First-principles data

tetragonal ZnGa2SiAs4 in I-42m, tetragonal by HSE06 with spin–orbit coupling -> undoped conductivity over relaxation time (900 K) 0.00033 ×10¹⁸ per Ω m s
orthorhombic Na2MgPb (100) in Cmcm, orthorhombic by DFT (r2SCAN) -> surface energy 0.29 J/m²
smithsonite (zinc carbonate) in R-3c, rhombohedral, Li_i defect, Δμ at the growth limit of lowest defect ΔHf by r2SCAN with HSE06 band edges (remark: further charges may be stable) -> formation energy with Fermi level at valence band top (charge +1) -1.00 eV, formation energy with Fermi level at valence band top (charge 0) 3.48 eV
monoclinic C12H10B2N2O2 in P2_1/c, monoclinic by r2SCAN+rVV10 -> elastic constant (C44) 10.0 GPa, elastic constant (C55) 5.7 GPa, elastic constant (C66) 10.5 GPa, elastic constant (C15) -2.0 GPa, elastic constant (C25) 0.3 GPa, elastic constant (C35) -5.5 GPa
monoclinic In3Ga5Se4S4 in Pm, monoclinic, sheet, layer number N = 1 by PET-OMat-S+D3(BJ) (machine-learned potential) -> formation energy -0.53 eV per atom
monoclinic PtVTe4 in P2/m, monoclinic by r2SCAN+rVV10 -> field gradient Vzz (V) -6.34 ×10²¹ V/m², field gradient's asymmetry (V) 0.44, quadrupole coupling size (V) 7.97 MHz, highest NQR line (V) 1.67 MHz
CoC6N6H3 in P-31m by DFT (r2SCAN) -> elastic constant (C11) 76.3 GPa, elastic constant (C12) 25.1 GPa, elastic constant (C13) 71.4 GPa, elastic constant (C33) 132 GPa, elastic constant (C44) 77.6 GPa, elastic constant (C15) 38.6 GPa
trigonal K3FeTa2O9 in P-3m1, trigonal by r2SCAN+U -> formation energy -2.37 eV per atom
tetragonal BaNb4O6 in P4/mmm, tetragonal by DFT (r2SCAN) -> mean linear thermal expansion (100 K) 3.1 ppm/K, mean linear thermal expansion (200 K) 5.4 ppm/K, mean linear thermal expansion (300 K) 6.6 ppm/K, mean linear thermal expansion (400 K) 7.3 ppm/K, mean linear thermal expansion (500 K) 7.6 ppm/K, mean linear thermal expansion (700 K) 7.9 ppm/K
YPt2ZnAl in I-4m2 by DFT (r2SCAN) -> formation energy -1.04 eV per atom
CHKN4O in P21/c by r2SCAN+rVV10 -> energy above hull 212 meV/atom, cohesive energy 4.58 eV/atom, density 2.10 g/cm³
monoclinic Li6NBr3 in P2_1/c, monoclinic by hybrid DFT (HSE06) -> calculated band gap 3.48 eV
monoclinic RuOF2 in P2_1, monoclinic by DFT (r2SCAN) -> energy above hull 91 meV/atom, cohesive energy 4.29 eV/atom, density 5.62 g/cm³
Bi2ZnO5 in Pbca by DFT (r2SCAN) -> nearest neighbours (Zn–O) 1.95 Å, nearest neighbours (Bi–O) 2.07 Å
D023-ZrGa3 (114), top layer ZrGa3, then ZrGa3 by DFT (r2SCAN) -> surface energy 1.15 J/m²
tetragonal La2IrPt3Al4 in P-4m2, tetragonal by DFT (r2SCAN) -> electron phonon coupling lambda 0.67, three lowest branches share of lambda 31 %, superconducting temperature 2.7 K, superconducting temperature anisotropic 3.0 K, superconducting temperature by McMillan's formula 3.0 K, superconducting temperature by Allen and Dynes formula 3.1 K